Calculated properties

r²SCAN+rVV10 run on In4 S3 (Pnnm) finished: rigidity modulus = 19.9 GPa, Young's modulus E = 50.5 GPa, negative ratio of transverse to axial strain = 0.27, volumetric mass density = 5.20 g cm⁻³, B = 35.0 GPa, universal anisotropy index (5G_V/GR + KV/KR − 6) = 0.53
r2SCAN run on MgCo6P4 (P-6m2) finished: rigidity modulus = 101 GPa, Young's modulus E = 261 GPa
r2SCAN run on C3 Fe2 Sc2 (C2/m) finished: rigidity modulus = 95.1 GPa, Young's modulus E = 235 GPa, negative ratio of transverse to axial strain = 0.24, volumetric mass density = 4.91 g cm⁻³, B = 149 GPa, universal anisotropy index (5G_V/GR + KV/KR − 6) = 0.88
r2SCAN run on Ho6 Mn23 (Fm-3m) finished: rigidity modulus = 61.5 GPa, Young's modulus E = 142 GPa, negative ratio of transverse to axial strain = 0.16, volumetric mass density = 7.35 g cm⁻³, B = 69.3 GPa, universal anisotropy index (5G_V/GR + KV/KR − 6) = 0.00